Simulation summary

compound; symmetry; method; elastic constant C44 [GPa]; Poisson's ratio (Hill average); longitudinal speed of sound in a polycrystal [km/s]; transverse speed of sound in a polycrystal [km/s]; elastic Debye temperature [K]
rhombohedral strontium gold nitride (Sr2AuN); R-3m; PET-OMAD-S (machine-learned potential); 30.49; 0.273; 3.460; 1.932; 224.2
trigonal Hg1 Pb5 Se3 Te3; P3m1; GFN1-xTB (tight binding); 86.60; 0.300; 3.940; 2.106; 232.1